{"compound": "Mg3ZnO4", "space_group": "Cmmm", "method": "r2SCAN meta-GGA", "ωLO,max [1/cm]": 686}
{"compound": "Sr3Ga3Ge2TaO14", "space_group": "#150", "method": "r2SCAN meta-GGA", "ωLO,max [1/cm]": 832}